formula & symmetry & system & method & remark & result \\
\hline
Y3ScO6 & Cmc21 & Y vacancy, site 8b at 0.2 0.39 0.05, in the growth that favours it most & r2SCAN with HSE06 band edges & - & charge-state +3 formation energy (E$_F$ at the VB maximum) 3.84 eV; charge-state +2 formation energy (E$_F$ at the VB maximum) 3.47 eV; charge-state +1 formation energy (E$_F$ at the VB maximum) 4.14 eV; charge-state 0 formation energy (E$_F$ at the VB maximum) 5.15 eV; charge-state -1 formation energy (E$_F$ at the VB maximum) 6.31 eV; charge-state -2 formation energy (E$_F$ at the VB maximum) 8.41 eV \\
α-GeSe & Pnma & gallium-on-germanium substitution (Ga$_{\mathrm{Ge}}$), defect formation energy minimized over growth conditions & r2SCAN+rVV10 with HSE06 band edges & - & charge-state +1 formation energy (E$_F$ at the VB maximum) 0.84 eV; charge-state 0 formation energy (E$_F$ at the VB maximum) 1.13 eV; charge-state -1 formation energy (E$_F$ at the VB maximum) 1.55 eV \\
Cu$_2$ZnSnSeS$_3$ & P1 & antimony-on-tin substitution (Sb$_{\mathrm{Sn}}$), defect formation energy minimized over growth conditions & r2SCAN with HSE06 band edges & - & charge-state +1 formation energy (E$_F$ at the VB maximum) 0.35 eV; charge-state 0 formation energy (E$_F$ at the VB maximum) 0.97 eV; charge-state -1 formation energy (E$_F$ at the VB maximum) 2.02 eV \\
GeAs2O4 & P21/c & Ge vacancy, in the growth that favours it most & r2SCAN with HSE06 band edges & further charges may be stable & charge-state 0 formation energy (E$_F$ at the VB maximum) -0.04 eV; charge-state -1 formation energy (E$_F$ at the VB maximum) 1.32 eV; charge-state -2 formation energy (E$_F$ at the VB maximum) 2.99 eV \\
BiGaTeO6 & P312 & Te on Ga's site, in the growth that favours it most & r2SCAN with HSE06 band edges & further charges may be stable & charge-state +3 formation energy (E$_F$ at the VB maximum) -3.38 eV; charge-state +2 formation energy (E$_F$ at the VB maximum) -1.15 eV; charge-state +1 formation energy (E$_F$ at the VB maximum) 0.01 eV \\
Ba4Sb6O19 & I23 & O vacancy, site 2a at 0 0 0, in the growth that favours it most & r2SCAN with HSE06 band edges & further charges may be stable & charge-state +2 formation energy (E$_F$ at the VB maximum) -3.15 eV \\
CdPtGeO$_5$ & C2/c & oxygen vacancy defect (Vac$_{\mathrm{O}}$), at (0.11, 0.21, 0.62), Wyckoff 8f, μ$_i$ from equilibrium with the crystal's decomposition phases & r2SCAN with HSE06 band edges & further charges may be stable & charge-state 0 formation energy (E$_F$ at the VB maximum) 2.40 eV; charge-state -1 formation energy (E$_F$ at the VB maximum) 4.00 eV; charge-state -2 formation energy (E$_F$ at the VB maximum) 6.23 eV \\
B$_6$O & R$\bar{3}$m & sulfur-on-oxygen substitution (S$_{\mathrm{O}}$), defect formation energy minimized over growth conditions & r2SCAN with HSE06 band edges & - & charge-state 0 formation energy (E$_F$ at the VB maximum) 1.27 eV \\
Cu$_3$POSe$_3$ & Cm & copper vacancy defect (Vac$_{\mathrm{Cu}}$), 4b lattice site, (x, y, z) = (0.17, 0.28, 0.59), growth limit where this defect forms most easily & r2SCAN with HSE06 band edges & - & charge-state 0 formation energy (E$_F$ at the VB maximum) 0.03 eV; charge-state -1 formation energy (E$_F$ at the VB maximum) 0.09 eV \\
orthorhombic PdS$_2$ & - & sulfur vacancy defect (Vac$_{\mathrm{S}}$), defect formation energy minimized over growth conditions & r2SCAN+rVV10 with HSE06 band edges & further charges may be stable & charge-state -2 formation energy (E$_F$ at the VB maximum) 3.52 eV; charge-state -3 formation energy (E$_F$ at the VB maximum) 4.83 eV \\
stannite Ag$_2$CdSnS$_4$ & - & silver-on-cadmium antisite defect (Ag$_{\mathrm{Cd}}$), defect formation energy minimized over growth conditions & r2SCAN+rVV10 with HSE06 band edges & - & charge-state 0 formation energy (E$_F$ at the VB maximum) 0.81 eV; charge-state -1 formation energy (E$_F$ at the VB maximum) 0.98 eV \\
La$_3$AgO$_6$ & P2/m & oxygen vacancy defect (Vac$_{\mathrm{O}}$), site 2l at 0.5 0.25 0.5, in equilibrium with the phases into which the crystal would decompose & r2SCAN with HSE06 band edges & further charges may be stable & charge-state +2 formation energy (E$_F$ at the VB maximum) -1.90 eV \\
K$_3$Cd$_2$SbO$_6$ & C2/m & nitrogen-on-oxygen substitution (N$_{\mathrm{O}}$), 4i site, fractional coordinates 0.27, 0, 0.69, growth regime where this defect forms most readily & r2SCAN with HSE06 band edges & - & charge-state +1 formation energy (E$_F$ at the VB maximum) 2.14 eV; charge-state 0 formation energy (E$_F$ at the VB maximum) 3.30 eV; charge-state -1 formation energy (E$_F$ at the VB maximum) 5.41 eV \\
sillenite-type Bi$_{12}$GeO$_{20}$ & - & tin-on-bismuth substitution (Sn$_{\mathrm{Bi}}$), defect formation energy minimized over growth conditions & r2SCAN with HSE06 band edges & - & charge-state 0 formation energy (E$_F$ at the VB maximum) 1.84 eV; charge-state -1 formation energy (E$_F$ at the VB maximum) 3.64 eV \\
tetragonal Er$_2$Ge$_2$O$_7$ & - & magnesium-on-erbium substitution (Mg$_{\mathrm{Er}}$), defect formation energy minimized over growth conditions & r2SCAN with HSE06 band edges & - & charge-state +1 formation energy (E$_F$ at the VB maximum) 1.42 eV; charge-state 0 formation energy (E$_F$ at the VB maximum) 1.99 eV; charge-state -1 formation energy (E$_F$ at the VB maximum) 3.66 eV \\
Ra2In2O5 & Ima2 & interstitial H, in the growth that favours it most & r2SCAN with HSE06 band edges & - & charge-state +1 formation energy (E$_F$ at the VB maximum) -1.11 eV; charge-state 0 formation energy (E$_F$ at the VB maximum) 0.76 eV; charge-state -1 formation energy (E$_F$ at the VB maximum) 2.93 eV \\